Computed values

Na$_3$TeF$_7$ (Cm) was studied in r2SCAN+rVV10, where its theoretical density equals 3.57 g/cm3, its energy relative to competing phases equals 44 meV per atom and its E$_{coh}$ per atom equals 3.76 eV/atom. Within r2SCAN+rVV10, KZnScSe3 (Cmcm) is found to have a volume per atom of 24.8 Å³/atom.